Computed values

When tetragonal K5Se3 in I4/m is calculated with r²SCAN+rVV10, the effective mass of electrons is 0.44 m_0.

When triclinic W2NiMgO8 in P1 (absolute temperature 300 K) is calculated with r²SCAN+U, the κ_L is 5.2 W/mK, the isotope-pure lattice thermal conductivity (LTC) is 5.2 W/mK, the lattice thermal conductivity of a polycrystal with 100 nm grains is 3.5 W/mK, the lattice thermal diffusivity is 1.9 mm²/s, the C_V is 2.66 MJ/(m³ K) and the heat-capacity-weighted anharmonic phonon linewidth as a percentage of frequency is 1.8.

We ran r²SCAN+rVV10 on AuAsSe in Pca21 (at 600 K) and found that its a-axis κ_ph within one 100 nm crystallite is 0.41 W/mK, its phonon thermal conductivity in the b direction inside one 100 nm grain is 3.9 W/mK and its phonon thermal conductivity in the c direction inside one 100 nm grain is 3.2 W/mK.

We ran r2SCAN meta-GGA on monoclinic Sc6S5 in C2/m and found that its V/N is 18.7 Å3/atom.

We ran r2SCAN meta-GGA on tetragonal Cu4Ag3F12 in I4/mmm and found that its shortest Cu–F bond length is 1.90 Å and its shortest Ag–F bond length is 2.48 Å.

We ran r²SCAN+U on rhombohedral FeInB2O6 in R-3 and found that its rms thermal displacement of Fe atoms parallel to c at 298 K is 0.064 Å, its rms displacement of Fe perpendicular to c at 298 K is 0.061 Å, its rms thermal displacement of In atoms parallel to c at 298 K is 0.063 Å, its rms displacement of In perpendicular to c at 298 K is 0.061 Å, its rms thermal displacement of B atoms parallel to c at 298 K is 0.073 Å and its rms displacement of B perpendicular to c at 298 K is 0.062 Å.

We ran HSE06 with spin–orbit coupling on hole carriers in monoclinic ZnSrAs2O7 in P2_1/c (remark: The holes are so heavy that they may hop rather than move in bands, which the calculation assumes) and found that its Seebeck coefficient (1e+18 cm⁻³ doping, 900 K) is 843 μV/K, its Seebeck coefficient (1e+19 cm⁻³ doping, 900 K) is 645 μV/K, its Seebeck coefficient (1e+20 cm⁻³ doping, 900 K) is 447 μV/K and its Seebeck coefficient (1e+21 cm⁻³ doping, 900 K) is 248 μV/K.

We ran r2SCAN meta-GGA on orthorhombic Sc5Si2Te2 in Cmce and found that its electronic density of states N(E_F) with SO coupling is 0.60 per eV per atom.

We ran r2SCAN meta-GGA on orthorhombic In5CdY6 in Cmmm and found that its formation energy from the elements is -0.60 eV atom⁻¹.

When LiAg3Pt2O6 in C2/m is calculated with r²SCAN with spin–orbit coupling, the valence-band spin-splitting energy is 0.00 meV, the VB spin-splitting coefficient α is 0.00 eV Å, the conduction-electron spin splitting is 0.00 meV and the spin-splitting strength α in the conduction band is 0.00 eV Å.

We ran r2SCAN meta-GGA on monoclinic ZnAu3La3 in C2/m and found that its per-atom electron population of the occupied La(5d) states is 2.3, its La 5d-band center vs. E_F (occupied states) is -2.18 eV, its per-atom electron population of the occupied La(4f) states is 0.2, its La 4f-band center vs. E_F (occupied states) is -2.03 eV, its per-atom electron population of the occupied Au(5d) states is 9.6 and its Au 5d-band center vs. E_F (occupied states) is -4.99 eV.

We ran MS-B86bl on the (100) surface of MnNiCu2 in I-4m2 (7.2 Å film) and found that its work function is 4.16 eV.

When Pb2O3(100) on an AlGaAs2(100) [zincblende (110)] substrate is calculated with r²SCAN+rVV10 with HSE06 band edges, the valence band offset ΔE_v (positive if lower in AlGaAs2) is -1.61 eV and the conduction band offset ΔE_c (positive if lower in AlGaAs2) is -1.37 eV.

We ran r2SCAN meta-GGA on a (110)-oriented orthorhombic Ru3Sr4O10 surface in Cmce (top layer O (out of RuO), then SrO2, Ru (out of RuO) and SrO2) and found that its work function is 3.79 eV.

When anti-Ruddlesden–Popper Ca4As2O is calculated with HSE06 with spin-orbit coupling where it matters, averaged at 300 K, over all directions, the direction-averaged hole mass from HSE06 is 0.64 m_0.

When rhombohedral Pt5AgNi in R3m is calculated with r2SCAN meta-GGA, the electronic DOS in a window of about ±0.2 eV centered on the Fermi energy is 1.067 states/eV per atom, the near-E_F spin polarization is -5.89 % and the highest spin moment of any atom is 0.989 Bohr magnetons.